Computed values

compound, space group, functional, result, experiment
BaPd2Pb2, No. 129, PBEsol, crystallographic density Dx 10.00 g/cc; D(EF) 0.63 per eV per atom, -
CuNI, No. 164, r2SCAN+D3, crystallographic density Dx 4.40 g/cc; energy relative to the most stable decomposition products 30 meV per atom, -
KH2PO4, No. 9, r2SCAN+rVV10, crystallographic density Dx 2.41 g/cc; energy relative to the most stable decomposition products -24 meV per atom; E_coh 4.56 eV/atom, KH2PO4 (I-42d): density 2.332 g/cm³
BaFe2Ge2, No. 139, r2SCAN, crystallographic density Dx 6.04 g/cc; energy relative to the most stable decomposition products 149 meV per atom; E_coh 4.06 eV/atom; D(EF) 0.16 per eV per atom, -
SrPbF5, No. 63, r2SCAN, crystallographic density Dx 6.46 g/cc; E_coh 4.44 eV/atom, -
PrMg3Te4, No. 156, r2SCAN, crystallographic density Dx 4.47 g/cc; D(EF) 0.147 per eV per atom, -
LaNi2H4, No. 65, r2SCAN, crystallographic density Dx 5.81 g/cc; energy relative to the most stable decomposition products 113 meV per atom; E_coh 3.59 eV/atom; D(EF) 0.25 per eV per atom, -
K2CrOsO6, No. 225, r2SCAN, crystallographic density Dx 6.04 g/cc; energy relative to the most stable decomposition products 100 meV per atom; E_coh 4.76 eV/atom; D(EF) 0.21 per eV per atom, -
Ag9Cu8Ga21O36, No. 164, r2SCAN, crystallographic density Dx 6.81 g/cc; energy relative to the most stable decomposition products 62 meV per atom; E_coh 4.47 eV/atom; D(EF) 0.08 per eV per atom, -
LiHgGaF6, No. 163, r2SCAN, crystallographic density Dx 6.20 g/cc; energy relative to the most stable decomposition products 42 meV per atom; E_coh 3.64 eV/atom, -
SrCoRh2O6, No. 149, r2SCAN+U, crystallographic density Dx 5.56 g/cc; energy relative to the most stable decomposition products 36 meV per atom; D(EF) 0.26 per eV per atom, -
Ca2Zn2P2Te, No. 194, r2SCAN+rVV10, crystallographic density Dx 4.28 g/cc; energy relative to the most stable decomposition products 50 meV per atom; E_coh 3.59 eV/atom, -
GdRhIn2, Cmcm, r2SCAN, crystallographic density Dx 9.30 g/cc; energy relative to the most stable decomposition products -25 meV per atom; E_coh 4.27 eV/atom; D(EF) 0.48 per eV per atom, -
CeRh6Si4, P-6m2, PBEsol, crystallographic density Dx 9.16 g/cc; D(EF) 0.42 per eV per atom, -
Tl2PbSb, No. 129, r2SCAN, crystallographic density Dx 9.83 g/cc; D(EF) 0.426 per eV per atom, -
Rb2AuSb, No. 63, r2SCAN+rVV10, crystallographic density Dx 5.56 g/cc; energy relative to the most stable decomposition products -36 meV per atom; E_coh 2.64 eV/atom, -